Computed values

Calculations on the chromium vanadium telluride Cr2VTe4 [#12] with PBEsol yield a volume of the conventional unit cell of 332.9 Å³ and a number of atoms in the cell of 14. Calculations on Cd7Cu16PdS24Si8Te8 [#8] with r2SCANh yield a volume of the conventional unit cell of 2684 Å³ and a number of atoms in the cell of 128. Calculations on AlF2H [#2] with r²SCAN yield a volume of the conventional unit cell (16 atoms) of 162.2 Å³. Calculations on alpha-cristobalite-like CO2 with PBEsol yield a volume of the conventional unit cell of 90.37 Å³ and a number of formula units Z of 4. Calculations on Pb7GeTe8 [Fm-3m] with r2SCAN+rVV10 yield a volume of the conventional unit cell (64 atoms) of 2134 Å³ and a volume per atom of 33.35 Å³. With r²SCAN, we obtain for LiNi8Ga3O16 [P-4m2] a volume of the conventional unit cell (28 atoms) of 272.2 Å³. Calculations on the scandium rhodium boride ScRh3B2 [#191] with r2SCAN+rVV10 yield a volume of the conventional unit cell of 74.76 Å³ and a number of formula units Z of 1. Calculations on CeCl2La2O4 [#139] with r²SCAN yield a volume of the conventional unit cell of 314.5 Å³, a number of atoms in the cell of 18 and a volume per atom of 17.47 Å³. With r²SCAN, we obtain for the potassium hafnium sulfide KHfS2 [#166] (remark: doubtful: two programs disagree under PBEsol) a volume of the conventional unit cell (hexagonal axes) of 262.6 Å³ and a number of formula units Z of 3. With r²SCAN, we obtain for the lanthanum tin carbide La5Sn3C [#193] a volume of the conventional unit cell of 550.3 Å³ and a number of formula units Z of 2. Calculations on the potassium thallium selenide KTlSe2 [#166] with r²SCAN yield a volume of the conventional unit cell (hexagonal axes, Z = 3) of 347.9 Å³. Calculations on TaVC [P31m] with r2SCAN+SOC yield a volume of the conventional unit cell of 111.0 Å³ and a number of atoms in the cell of 9. With PET-OMat-S (machine-learned potential), we obtain for intermetallic ZrTiZn10 [#12] a volume of the conventional unit cell of 375.2 Å³ and a number of formula units Z of 2. With r²SCAN, we obtain for Mn3B [Cmcm] a volume of the conventional unit cell (Z = 4) of 172.2 Å³ and a volume per atom of 10.76 Å³. Calculations on the rubidium manganese plutonium bromide RbMn2PuBr8 [#147] with r2SCAN+U yield a volume of the conventional unit cell (12 atoms) of 423.6 Å³ and a volume per atom of 35.30 Å³. With BEEF-vdW, we obtain for Tl2Cu2SnS4 [Ibam] a volume of the conventional unit cell (36 atoms) of 880.9 Å³.